Simulation summary

Ba$_{3}$P$_{4}$ (Fdd2) by r2SCAN+rVV10 -> shortest P–P distance 2.23 Å, shortest Ba–P bond length 3.15 Å
ordered Hg$_{0.5}$Cd$_{0.5}$S (P3m1), conduction electrons by r2SCAN + SOC (remark: The undoped crystal's own electrons and holes change the coefficient by 10 μV/K or more up to 10¹⁸ per cm³ at 900 K, and the second set's often at heavier doping and lower temperature too. Those values hang on the gap, and on giving electrons and holes the same relaxation time. r2SCAN usually makes a gap too narrow. HSE06 gives these bands a gap of 1.17 eV) -> S at carrier concentration 1e+18 cm⁻³ and T = 300 K -185 μV K⁻¹, S at carrier concentration 1e+19 cm⁻³ and T = 300 K -61 μV K⁻¹
C14H20Cl4N2O4U (P-1) by HSE06 -> calculated bandgap 4.0 eV
Al alloyed with Mn (T = 850 K) by r2SCAN -> GB segregation free energy -0.103 eV, GB segregation energy at the energetically preferred site -0.162 eV, solute-induced volume change ΔV per solute atom -4.15 Å³